DFT results

- Ru2PdGa3 (P4/mmm), 99Ru Mössbauer effect: r2SCAN isomer shift (IS) at the Ru site relative to Ru metal -0.62 mm/s, Mössbauer quadrupole coupling of ruthenium 0.14 mm/s, EFG V_zz (Ru) 1.75 ×10²¹ V/m², Ru-site field-gradient asymmetry parameter 0.00